Simulation summary

Within the learned potential PET-OMATPES, at its own relaxed structure and not DFT's, Ta4V2N9 (P-4m2, no. 115) is found to have a V_0 (MLIP-relaxed structure) of 9.75 Å³/atom, an E_f (MLIP energies, MLIP-relaxed geometries) of -0.974 eV atom⁻¹ and a ΔE_MLIP vs. competing phases (all phases MLIP-relaxed) of 261 meV atom⁻¹.
Within the learned potential PET-MAD, at its own relaxed structure and not DFT's, BaZrNbSe5 (P-1, no. 2) is found to have a V_0 (MLIP-relaxed structure) of 30.19 Å³/atom, an E_f (MLIP energies, MLIP-relaxed geometries) of -1.508 eV atom⁻¹ and a ΔE_MLIP vs. competing phases (all phases MLIP-relaxed) of 93 meV atom⁻¹.